DFT results

Crystal, Space group, System, Theory, Result
Ag5TeO6, No. 12, -, r²SCAN, distance between the nearest tellurium and oxygen atoms 1.94 Å; distance between the nearest silver and oxygen atoms 2.26 Å
type-II clathrate Ge, -, "Li_i defect, in the growth that favours it most", r²SCAN with HSE06 band edges, midgap formation energy 0.01 eV